First-principles data

[GGA-PBEsol] tetragonal Ni5AlAs [P4/mmm]: softest optical mode frequency at q = 0 (negative if unstable) = 154.4 cm⁻¹, phonon-limited in-plane resistivity ρab at room temperature = 13.88 μΩ·cm, phonon-limited electrical resistivity ρc at room temperature = 8.577 μΩ·cm, EPC constant λ = 0.075, electron MFP at room temperature = 28.91 nm
[r²SCAN] tetragonal PrMn2Si2(001) surface [I4/mmm], outermost layer Pr, subsurface Si: work function Φ = 2.51 eV
[r²SCAN] rhombohedral In2Zr5N3 [R-3m]: ρ = 7.39 g/cm3, ΔE vs. competing phases = 15 meV per atom, atomisation energy per atom = 6.11 eV per atom, N(EF) = 0.41 per eV per atom
[G0W0@r2SCAN] cubic Sc4Ir7Si6 [Im-3m]: hot-electron lifetime at 2 eV (G0W0) = 11.3 fs, hot-electron inelastic mean free path at 2 eV calculated with G0W0 = 1.5 nm, hot-electron inelastic mean free path at 5 eV calculated with G0W0 = 0.8 nm, G0W0 hole lifetime at 2 eV = 6.0 fs, inelastic mean free path (IMFP) of 2 eV holes from G₀W₀ = 1.4 nm